Computed values

compound, space group, functional, result
C16H28CoN10O10, P-1, r²SCAN+rVV10, energy above hull 192 meV/atom; cohesive energy 4.57 eV/atom; density 1.68 g/cm³
La3NpP2N8, P-3m1, r2SCAN meta-GGA, energy above hull 26 meV/atom; cohesive energy 5.76 eV/atom; density 7.05 g/cm³; formation energy with spin-orbit coupling -1.390 eV/atom